First-principles data

At the r2SCAN meta-GGA level, Ge1 La1 O5 Sc1 (space group C2/c, monoclinic) shows a formation energy of -3.13 eV per atom. According to r2SCAN meta-GGA, Cl6 Sr1 Zn2 (space group C2/m, monoclinic) has a mean distance from Cl to its nearest neighbour of 2.266 Å. At the r²SCAN+rVV10 level, As3 Cd2 Ge2 P1 (space group C2, monoclinic) (at 600 K) shows a frequency below which heat is carried (50%) of 27 cm-1 and a frequency below which heat is carried (90%) of 92 cm-1. According to DFT (PBEsol), Ag1 F6 Ga1 Sn1 (space group P3, trigonal) (-1.5% biaxial strain in the (0001) plane) has a volume of 13.7 Å³ per atom. At the DFT (PBEsol) level, Ga3 Ho1 Ru1 (space group Pm-3m, cubic) shows a bulk modulus of 126 GPa. According to r2SCAN meta-GGA, Heusler Ru2TaGa has an elastic constant (C11) of 440 GPa, an elastic constant (C12) of 175 GPa and an elastic constant (C44) of 140 GPa. According to HSE06 hybrid DFT, fluorine substituting for oxygen in wurtzite BeO (space group P6_3mc, hexagonal) (remark: shallow levels aren't counted) has a highest stable charge of 1 e. According to r2SCAN meta-GGA, GdInO3 (space group Pnma) (remark: the magnetic order is undecided) has a largest atomic moment of 6.85 μB, a magnetisation of 0.00 T and a lead of parallel spins over the best other order of -1 meV per magnetic atom.